{"formula": "rutile GeO2", "sg": "P42/mnm", "xc": "LDA", "conventional cell volume [Å³]": 56.14, "number of formula units Z": 2}
{"formula": "Sn3Se4", "sg": "C2/m", "xc": "PBEsol", "conventional cell volume [Å³]": 382.0, "number of atoms in the cell": 14}
{"formula": "MnGaAlTe4", "sg": "I-4", "xc": "r2SCAN", "conventional cell volume [Å³]": 445.1, "number of atoms in the cell": 14}
{"formula": "RuW3Ni2Ag2Al8", "sg": "Fmmm", "xc": "r2SCAN", "conventional cell volume (Z = 4) [Å³]": 917.6, "volume per atom [Å³]": 14.34}
{"formula": "CaPdAu6", "sg": "P4/mmm", "xc": "r2SCAN", "conventional cell volume (8 atoms) [Å³]": 144.8}
{"formula": "SrLa2BeO5", "sg": "Pna21", "xc": "HSE06", "conventional cell volume [Å³]": 474.8, "number of formula units Z": 4}
{"formula": "CsRbAg2S2", "sg": "P4mm", "xc": "PET-MAD-S 1.6 (machine-learned potential)", "conventional cell volume [Å³]": 161.5, "number of formula units Z": 1, "volume per atom [Å³]": 26.92}
{"formula": "Mn2FeRuNi2Ga2", "sg": "P-4m2", "xc": "HSE06", "remark": "doubtful", "conventional cell volume (Z = 1) [Å³]": 105.4}